Crystal  Space group  Method  Logarithmic volume derivative of the magnetic moment  Bulk modulus B [GPa]
cubic FeNi2O4  Fd-3m, no. 227  r²SCAN+U  0.45  194
orthorhombic CrW  Imma, no. 74  DFT (r2SCAN)  6.79  227
tetragonal PdPtTi2  P4/mmm, no. 123  DFT (r2SCAN)  0.88  186
cubic AgMn2Se4  Fd-3m, no. 227  DFT (r2SCAN)  0.72  64.9